DFT results

1. TiVO$_4$ [Pnc2]: PET-OMat-S (machine-learned potential) cell volume 124.4 Å³, number of formula units Z 2